InS3Sc [#36]
functional: r2SCAN
refractive index for light polarized along the a axis: 2.563
refractive index for light polarized along the b axis: 2.244
refractive index for polarisation parallel to the c-axis: 2.637

Ag2CaS4Sn [#121]
functional: r2SCAN
refractive index for light polarized perpendicular to the c axis: 2.383
refractive index for polarisation parallel to the c-axis: 2.391

Nb2O7Sr2 [#36]
functional: r2SCAN
refractive index for light polarized along the a axis: 2.149
refractive index for light polarized along the b axis: 2.021
refractive index for polarisation parallel to the c-axis: 2.090
experiment: refractive index = 2.16 (at 589 nm, middle principal value)

Al5BO9 [#36]
functional: r2SCAN
refractive index for light polarized along the a axis: 1.617
refractive index for light polarized along the b axis: 1.594
refractive index for polarisation parallel to the c-axis: 1.605